Ca₃SnH₂ (Cmcm) by r2SCAN meta-GGA => field gradient Vzz (Sn) -6.12 ×10²¹ V/m², field gradient's asymmetry (Sn) 0.13, field gradient Vzz (H) -0.039 ×10²¹ V/m², field gradient's asymmetry (H) 0.00, quadrupole coupling size (H) 0.0027 MHz, highest NQR line (H) 0.002 MHz
Y₆SiS₅ (C2/m) by r2SCAN meta-GGA => shear modulus 56.2 GPa, Young's modulus 140 GPa, Poisson ratio 0.24, density 4.57 g/cm³, hydrostatic bulk modulus 90.5 GPa, universal anisotropy index 0.95
Bi12GeO20 (I23) by r2SCAN meta-GGA => electronic permittivity 5.68, ionic permittivity 31.8, refractive index 2.38, birefringence 0.000, reflectance below the gap 0.167, electronic polarisability 77.0 Å³ per formula unit [observed: refractive index = 2.54 (single crystal, at 660 nm)]
Sc5MoN6 (C2/m) by r2SCAN+SOC => computed band gap 0.00 eV